First-principles data

monoclinic SnK$_{3}$Se$_{3}$ (P2$_{1}$/c) by r2SCAN+rVV10 => K$_{0}$ 20 GPa
orthorhombic Sn$_{2}$Ca$_{3}$O$_{7}$ (Cmc2$_{1}$) by r²SCAN => K$_{0}$ 147 GPa
cubic cadmium(II) oxide (CdO) (F$\bar{4}$3m) by r²SCAN => K$_{0}$ 107 GPa; vs experimental value: CdO (Fm-3m): bulk modulus 140 GPa
hexagonal BiCo (P6$_{3}$/mmc) by PET-OMAD-S (machine-learned potential) => K$_{0}$ 115 GPa
orthorhombic Pt$_{5}$La$_{2}$Si (Imm2) by r²SCAN => K$_{0}$ 125 GPa
tetragonal Al$_{4}$ZnPd$_{5}$ (P4/mmm) by r²SCAN => K$_{0}$ 168 GPa
Fe3Co (P4/mmm) by r²SCAN => K$_{0}$ 198 GPa
Pt2HfIn (Fm-3m) by PBEsol => K$_{0}$ 188 GPa
hexagonal Al$_{6}$Ga$_{2}$Fe (P$\bar{6}$2m) by r²SCAN => K$_{0}$ 89 GPa
orthorhombic NiPrC$_{2}$ (Amm2) by r²SCAN => K$_{0}$ 150 GPa
tetragonal Pt$_{9}$Ti$_{2}$Ge (P4/mmm) by r²SCAN => K$_{0}$ 244 GPa
tetragonal Ga$_{2}$Pd$_{4}$FeMg (P4/mmm) by r²SCAN => K$_{0}$ 149 GPa